cubic CmNi2 in Fd-3m was studied in PBEsol+SOC (remark: not the ground state), where its density of states within about 0.2 eV of the Fermi level equals 0.431 states/eV per atom, its largest spin moment on one atom equals 6.266 μB and its largest orbital moment on one atom, in size equals 0.111 μB. amorphous La92Hf8 oxide was studied in r²SCAN+rVV10 (remark: a learned potential made the glass; this method failed its lab check; its conductivities tend to be low), where its Allen-Feldman thermal conductivity (100 K) equals 0.448 W/(m K), its Allen-Feldman thermal conductivity (150 K) equals 0.576 W/(m K), its Allen-Feldman thermal conductivity (200 K) equals 0.655 W/(m K), its Allen-Feldman thermal conductivity (250 K) equals 0.705 W/(m K), its Allen-Feldman thermal conductivity (400 K) equals 0.773 W/(m K) and its Allen-Feldman thermal conductivity (500 K) equals 0.792 W/(m K). Within r²SCAN + SOC, holes in the valence band of orthorhombic SrIrIn4 in Pmma (remark: The undoped crystal's own electrons and holes change the coefficient by 10 μV/K or more up to 10²¹ per cm³ at 300 K, up to 10²¹ at 600 K and up to 10²¹ at 900 K, and the second set's often at heavier doping and lower temperature too. Those values hang on the overlap, and on giving electrons and holes the same relaxation time. HSE06 gives these bands no gap) is found to have a Seebeck coefficient at 900 K (doping 1e+18 per cm³) of 6 μV/K, a Seebeck coefficient at 900 K (doping 1e+19 per cm³) of 6 μV/K, a Seebeck coefficient at 900 K (doping 1e+20 per cm³) of 5 μV/K and a Seebeck coefficient at 900 K (doping 1e+21 per cm³) of 4 μV/K. orthorhombic indium(III) sulfide (In2S3) in Pbcn was studied in r2SCAN meta-GGA, where its lowest optical phonon at the zone centre (negative if imaginary) equals 59.88 cm⁻¹. Within r²SCAN+U, a (131)-oriented surface of monoclinic Mg2NiO3 in C2/m (outermost layer Mg2NiO3, subsurface Mg2NiO3) is found to have a moment within spheres of topmost atoms (Ni) of 1.68 μB. Within r2SCAN meta-GGA, SnAs2O4 in P21/c (at 300 K) is found to have a lattice thermal conductivity of 0.98 W/(m K), an isotopically pure lattice thermal conductivity of 0.98 W/(m K), a lattice thermal conductivity in 100 nm grains of 0.85 W/(m K), a lattice thermal diffusivity of 0.51 mm²/s, an isochoric heat capacity of 1.94 MJ/(m³ K) and a heat capacity weighted anharmonic linewidth percent of frequency of 4.6. tetragonal Ba4Bi2O in I4/mmm was studied in r²SCAN + SOC, where its valence spin splitting equals 0.00 meV, its valence spin splitting coefficient α equals 0.00 eV Å, its conduction spin splitting equals 0.00 meV and its conduction spin splitting coefficient α equals 0.00 eV Å. Within r²SCAN+U, tetragonal NbVO4 in I4_1/a is found to have an electron effective mass of 2.00 m_e.